## amorphous Ti-Al-O (cation ratio Ti:Al = 51:49)
r2SCAN+rVV10 results
remark: a learned potential made the glass; this method failed its lab check; its conductivities tend to be low
κ at 300 K in the Allen-Feldman model: 1.36 W m-1 K-1
thermal diffusivity α at 300 K: 0.516 mm²/s

## amorphous As-Sb-S-Se (26 at.% Sb, 25 at.% S and 18 at.% Se, balance As)
r2SCAN+rVV10 results
remark: a learned potential made the glass; this method failed its lab check; its conductivities tend to be low
κ at 300 K in the Allen-Feldman model: 0.158 W m-1 K-1
thermal diffusivity α at 300 K: 0.112 mm²/s

## amorphous Hf-Ta-Si-O (cation ratio Hf:Ta:Si = 53:25:22)
r2SCAN+rVV10 results
remark: a learned potential made the glass; this method failed its lab check; its conductivities tend to be low
κ at 300 K in the Allen-Feldman model: 0.655 W m-1 K-1
thermal diffusivity α at 300 K: 0.290 mm²/s

## amorphous C69H31 at 1.988 g/cm³
r2SCAN+rVV10 results
remark: a learned potential made the glass; this method failed its lab check; its conductivities tend to be low
κ at 300 K in the Allen-Feldman model: 1.29 W m-1 K-1
thermal diffusivity α at 300 K: 0.718 mm²/s

## amorphous In-Hf-O (cation ratio In:Hf = 89:11)
r2SCAN+rVV10 results
remark: a learned potential made the glass; this method failed its lab check; its conductivities tend to be low
κ at 300 K in the Allen-Feldman model: 0.791 W m-1 K-1
thermal diffusivity α at 300 K: 0.323 mm²/s

## amorphous Al58B23Si19 oxide
r2SCAN+rVV10 results
remark: a learned potential made the glass; this method failed its lab check; its conductivities tend to be low
κ at 300 K in the Allen-Feldman model: 1.03 W m-1 K-1
thermal diffusivity α at 300 K: 0.488 mm²/s

## amorphous Al-Ti-Hf-O (cation ratio Al:Ti:Hf = 57:29:14)
r2SCAN+rVV10 results
remark: a learned potential made the glass; this method failed its lab check; its conductivities tend to be low
κ at 300 K in the Allen-Feldman model: 1.20 W m-1 K-1
thermal diffusivity α at 300 K: 0.462 mm²/s

## amorphous B0.189C0.632N0.179:H (5 at.% H, ρ = 2.467 g/cm³)
r2SCAN+rVV10 results
remark: a learned potential made the glass; this method failed its lab check; its conductivities tend to be low
κ at 300 K in the Allen-Feldman model: 1.75 W m-1 K-1
thermal diffusivity α at 300 K: 0.882 mm²/s

## amorphous In69Sn19W7Mg5 oxide
r2SCAN+rVV10 results
remark: a learned potential made the glass; this method failed its lab check; its conductivities tend to be low
κ at 300 K in the Allen-Feldman model: 0.733 W m-1 K-1
thermal diffusivity α at 300 K: 0.304 mm²/s

## amorphous IZO (Zn:In = 69:31)
r2SCAN+rVV10 results
remark: a learned potential made the glass; this method failed its lab check; its conductivities tend to be low
κ at 300 K in the Allen-Feldman model: 0.804 W m-1 K-1
thermal diffusivity α at 300 K: 0.301 mm²/s

## amorphous S-Ge-Te (46 at.% Ge and 5 at.% Te, balance S)
r2SCAN+rVV10 results
remark: a learned potential made the glass; this method failed its lab check; its conductivities tend to be low
κ at 300 K in the Allen-Feldman model: 0.228 W m-1 K-1
thermal diffusivity α at 300 K: 0.152 mm²/s

## amorphous Si0.58C0.111N0.309:H (19 at.% H, ρ = 2.020 g/cm³)
r2SCAN+rVV10 results
remark: a learned potential made the glass; this method failed its lab check; its conductivities tend to be low
κ at 300 K in the Allen-Feldman model: 0.644 W m-1 K-1
thermal diffusivity α at 300 K: 0.404 mm²/s

## amorphous SiB7.5N1.5 (ρ = 2.356 g/cm³)
r2SCAN+rVV10 results
remark: a learned potential made the glass; this method failed its lab check; its conductivities tend to be low
κ at 300 K in the Allen-Feldman model: 1.29 W m-1 K-1
thermal diffusivity α at 300 K: 0.544 mm²/s

## amorphous Sn71In29 oxide
r2SCAN+rVV10 results
remark: a learned potential made the glass; this method failed its lab check; its conductivities tend to be low
κ at 300 K in the Allen-Feldman model: 0.826 W m-1 K-1
thermal diffusivity α at 300 K: 0.332 mm²/s

## amorphous Hf76La14Al10 oxide
r2SCAN+rVV10 results
remark: a learned potential made the glass; this method failed its lab check; its conductivities tend to be low
κ at 300 K in the Allen-Feldman model: 0.807 W m-1 K-1
thermal diffusivity α at 300 K: 0.327 mm²/s

## amorphous Ta-Al-La-O (cation ratio Ta:Al:La = 63:24:13)
r2SCAN+rVV10 results
remark: a learned potential made the glass; this method failed its lab check; its conductivities tend to be low
κ at 300 K in the Allen-Feldman model: 0.691 W m-1 K-1
thermal diffusivity α at 300 K: 0.312 mm²/s

## amorphous Sb-Te-S (28 at.% Te and 19 at.% S, balance Sb)
r2SCAN+rVV10 results
remark: a learned potential made the glass; this method failed its lab check; its conductivities tend to be low
κ at 300 K in the Allen-Feldman model: 0.158 W m-1 K-1
thermal diffusivity α at 300 K: 0.127 mm²/s